Li2CdSiTe3Se (Cm) by r2SCAN => volume of the unit cell (Z = 2) 460.3 Å³
intermetallic BaLaSr2Zn (Cmcm) by r2SCAN => cell volume 878.5 Å³, number of formula units Z 4